r2SCAN+rVV10 with HSE06 band edges predicts that a substitutional carbon impurity at the arsenic site (C_As) in chalcopyrite-ordered GaSb0.5As0.5 (in the growth that favours it most) has a formation energy (EF = Eg/2) of 1.47 eV.
r2SCAN with HSE06 band edges gives a rhodium vacancy defect (v_Rh) in RhPSe in P213 (in the growth that favours it most) (remark: further charges may be stable) a formation energy (EF = Eg/2) of 2.87 eV.
r2SCAN+rVV10 with HSE06 band edges predicts that hydrogen at an interstitial site (H_i) in YSbSe3 in P21/m (in the growth that favours it most) has a formation energy (EF = Eg/2) of 1.55 eV.
r2SCAN with HSE06 band edges predicts that an oxygen interstitial (O_i) in Sr6SnO8 in Fm-3m (in the growth that favours it most) has a formation energy (EF = Eg/2) of 1.37 eV.